{"compound": "bismuthinite (bismuth sulphide)", "system": "(201) slab, top layer S, then 2 Bi, from the bulk band edges", "method": "r2SCAN+rVV10", "CBM depth below vacuum [eV]": 4.13}
{"compound": "MnPO4·H2O (111)", "space_group": "C2/c", "system": "top layer O, then O, from the bulk band edges", "method": "r2SCAN+U", "CBM depth below vacuum [eV]": 5.88}